DFT results

Compound & Space group & Method & Calculated smallest direct gap [eV] \\
\hline
AgNO₃ & R3c, no. 161 & DFT-HSE06 & 3.77 \\